Compound & Space group & Theory & DOS at E$_{F}$ [per eV per atom] \\
\hline
CuSn2S4 & Fd-3m & DFT (r2SCAN) & 0.41 \\